{"compound": "tetragonal Ba₃Bi₂O₆", "space_group": "I4/mmm", "method": "r²SCAN", "magnetic moment [μB/formula unit]": 0.00}
{"compound": "LaIn3(BO3)4", "space_group": "R-3", "method": "HSE", "magnetic moment [μB/formula unit]": 0.00}
{"compound": "W3Mo", "space_group": "Fm-3m", "method": "r²SCAN", "magnetic moment [μB/formula unit]": 0.00}
{"compound": "monoclinic FeBi₂SnO₆", "space_group": "P2₁/c", "method": "GGA-PBEsol", "remark": "other calculations of this phase find no net moment", "magnetic moment [μB/formula unit]": 4.0}
{"compound": "orthorhombic Ba₃SnGe₃Se", "space_group": "Pnma", "method": "r²SCAN", "magnetic moment [μB/formula unit]": 0.00}
{"compound": "cubic LiAg₂Al", "space_group": "Fm3̄m", "method": "r²SCAN", "magnetic moment [μB/formula unit]": 0.00}
{"compound": "rhombohedral AgCdBr₃", "space_group": "R3̄", "method": "HSE", "magnetic moment [μB/formula unit]": 0.00}
{"compound": "ZnScO2", "space_group": "P3", "method": "r²SCAN", "magnetic moment [μB/formula unit]": 0.03}
{"compound": "PrAg2Si2", "space_group": "I4/mmm", "method": "GGA-PBEsol", "remark": "other calculations of this phase find no net moment", "magnetic moment [μB/formula unit]": 2.15}
{"compound": "Cs3RbAu4", "space_group": "P-3m1", "method": "r²SCAN", "magnetic moment [μB/formula unit]": 0.00}
{"compound": "triclinic Cs₃K(TeO₃)₂", "space_group": "P1̄", "method": "r2SCAN+rVV10", "magnetic moment [μB/formula unit]": 0.00}
{"compound": "Ba2Ir2S5", "space_group": "P21/m", "method": "r²SCAN", "magnetic moment [μB/formula unit]": 0.00}